When lithium tetrahydroberyllate (Li₂BeH₄) in P2₁/c is calculated with r2SCAN shifted to the HSE06 gap, the photon energy at which the direct absorption coefficient reaches 1 μm⁻¹ is 6.13 eV, the calculated blueshift of the absorption onset from the bandgap is 0.48 eV, the photon energy at which the direct absorption coefficient reaches 10 μm⁻¹ is 6.39 eV, the 589 nm absorption coefficient due to k-conserving transitions is 0.00 per μm and the ideal solar cell efficiency for a 0.5 μm thick absorber with direct absorption only is 0.0 %.
When LaHICl in P63mc is calculated with r2SCAN+rVV10 shifted to the HSE06 gap, the photon energy at which the direct absorption coefficient reaches 1 μm⁻¹ is 4.59 eV, the calculated blueshift of the absorption onset from the bandgap is 0.07 eV, the photon energy at which the direct absorption coefficient reaches 10 μm⁻¹ is 4.83 eV, the 589 nm absorption coefficient due to k-conserving transitions is 0.00 per μm and the ideal solar cell efficiency for a 0.5 μm thick absorber with direct absorption only is 0.0 %.